DFT results

## β-Mn<sub>3</sub>Al<sub>9</sub>Si
r²SCAN results
sum of the 0 K compliance matrix elements S<sub>11</sub> and S<sub>12</sub>: 3.50 1/TPa
S<sub>13</sub> at 0 K: -0.82 1/TPa
S<sub>33</sub> at 0 K: 5.04 1/TPa

## rhombohedral La<sub>3</sub>YO<sub>6</sub> (R-3, #148)
r²SCAN results
sum of the 0 K compliance matrix elements S<sub>11</sub> and S<sub>12</sub>: 6.58 1/TPa
S<sub>13</sub> at 0 K: -4.25 1/TPa
S<sub>33</sub> at 0 K: 12.0 1/TPa

## 3R-CaSi<sub>2</sub> (R-3m, #166)
r²SCAN results
sum of the 0 K compliance matrix elements S<sub>11</sub> and S<sub>12</sub>: 5.91 1/TPa
S<sub>13</sub> at 0 K: -1.01 1/TPa
S<sub>33</sub> at 0 K: 7.56 1/TPa

## FeAl3Si2 (Pbcn)
r²SCAN results
S<sub>11</sub> at 0 K: 4.27 1/TPa
S<sub>22</sub> at 0 K: 4.15 1/TPa
S<sub>33</sub> at 0 K: 4.15 1/TPa
S<sub>12</sub> at 0 K: -0.66 1/TPa
S<sub>13</sub> at 0 K: -0.83 1/TPa
S<sub>23</sub> at 0 K: -0.70 1/TPa

## chalcopyrite ZnSnAs<sub>2</sub> (I-42d, #122)
r²SCAN+rVV10 results
sum of the 0 K compliance matrix elements S<sub>11</sub> and S<sub>12</sub>: 10.5 1/TPa
S<sub>13</sub> at 0 K: -5.24 1/TPa
S<sub>33</sub> at 0 K: 15.6 1/TPa